Simulation summary

Compound, Space group, Case, Theory, Remark, Result
Ba4Hg3, I-43d, -, "a learned potential, quasi-harmonic to first order, on a structure that the potential relaxed and DFT didn't", -, mean linear thermal expansivity at 300 K calculated with a machine-learned force field (MLFF) 23.1 10⁻⁶/K; average Grüneisen parameter at 300 K from a machine-learning potential 1.32; MLIP-predicted isochoric thermal pressure coefficient at 300 K 1.38 MPa/K; lattice thermal expansion coefficient (1/a)(da/dT) at 300 K with an ML potential 23.1 10⁻⁶/K; linear thermal expansion coefficient along the b axis at 300 K from a machine-learned potential 23.1 10⁻⁶/K; coefficient of linear thermal expansion parallel to c at 300 K (machine learning force field) 23.1 10⁻⁶/K
CrB-type BNb, -, -, DFT (PBE), without LO-TO splitting, maximum zone-center phonon frequency (no LO-TO splitting) 593 cm⁻¹
AlB2-type NbB2, P6/mmm, "+2% uniaxial strain along [11-20], other dimensions held", PET-MAD-S 1.6 (machine-learned potential), -, lowest zone-center optical phonon frequency (negative if imaginary) 374.9 cm⁻¹
Ba3O6Sc2, "I4/mmm, no. 139", "(101) surface plane, 4.0 Å film", rigid-ion Morse (force field), -, γ_surf 0.90 J/m²
SnSe, -, "sheet, -2% biaxial strain in its plane", DFT (PBE), -, average electron effective mass 0.11 m_0
CaF6Li2Sr, "P21/m, no. 11", -, r2SCAN meta-GGA, -, E_f -3.77 eV atom⁻¹
C15 Ni2Y, -, no spin, DFT (PBE), -, incompressibility 118 GPa
NaWAsO6, P312, -, r2SCAN meta-GGA, -, E_f -1.86 eV atom⁻¹
AsNaSn, "P63mc, no. 186", -, "at 0 K, r²SCAN+rVV10", -, largest clamped electro-optic coefficient 5.10 pm/V; maximum clamped electro-optic figure of merit n³r 108.3 pm/V; clamped (n³r/ε)_max with ε along the field 9.10 pm/V
F6PbTh, "P-6m2, no. 187", -, r²SCAN+rVV10, -, cell volume per atom 14.0 Å^3/atom
ClHK2, "P4/mmm, no. 123", -, PET-OMAD-S (machine-learned potential), -, incompressibility 16 GPa
As3SiZr2, "P-4m2, no. 115", -, DFT (PBE), -, E_f -0.82 eV atom⁻¹
SeTi, "P-6m2, no. 187", -, r2SCAN meta-GGA, doubtful, density of states within about 0.2 eV of the Fermi energy 0.194 states/eV per atom
Ga2SSe, "P-3m1, no. 164", "two-dimensional crystal, 4 layers", MACE-MPA-0+D3(BJ) (machine-learned potential), -, cleaving energy 0.37 J/m²
Be2F5Tl, "P4132, no. 213", -, an optimally tuned hybrid with spin-orbit coupling, -, computed energy gap 9.62 eV
"CuI, doped with 10^15.5 cm⁻³ Li, grown at 270 °C with anion share 0.9 and 10^0 bar of hydrogen", -, -, HSE (33% exact exchange) defect energies with mass action, "hydrogen from H2 or its compound with the anion, whichever gives it the lower chemical potential", log10 of the free hole concentration p in cm⁻³ 20.47; log10 of the number of compensating elementary charges per cm³ 12.01; log10 of the solubility limit in cm⁻³ 20.52; chemical potential excess over saturation -0.542 eV
F6K2MnPd, "P4/mmm, no. 123", -, r²SCAN+U, -, mass density 3.89 g/cm3; E_compound − E_competing phases 57 meV/atom
In2LiMg2, "Cmcm, no. 63", -, DFT (PBEsol), -, E_f -0.17 eV atom⁻¹
KNaO4Ti2, "R-3m, no. 166", -, r2SCAN meta-GGA, the magnetic order is undecided, largest atomic magnetic moment 0.67 μ_B; saturation magnetization 0.00 T; spin polarization ratio at the Fermi energy (absolute value) 0.0 %; ferromagnetic stabilization energy relative to the lowest competing magnetic order -3 meV per magnetic atom
B4MgMn, "Pbam, no. 55", -, r2SCAN meta-GGA, -, cell volume per atom 8.7 Å^3/atom
NdPtSb, "F-43m, no. 216", -, DFT (PBE), 4f moments left out, net magnetic moment μ 0.00 μB/atom
F4Hf3O4, "Cmmm, no. 65", -, r2SCAN meta-GGA, -, net magnetic moment μ 0.00 μB/atom
IrO6ReZn, "P312, no. 149", -, "a learned potential, on a structure that the potential relaxed and DFT didn't", -, "MLIP-relaxed volume (no DFT relaxation) 10.76 Å^3/atom; energy of formation ΔEf from a machine-learned interatomic potential at the geometry optimized with that potential rather than DFT -1.275 eV atom⁻¹; MLP-predicted formation energy with respect to competing phases for a structure relaxed by the MLP only, without DFT 149 meV/atom"
B2AsSb, P-4m2, -2.25% biaxial strain in the (001) plane, PET-OMAD-S+D3(BJ) (machine-learned potential), -, strain energy 11.39 meV/atom; direction-averaged in-plane stress σip (positive for tension) -5.498 GPa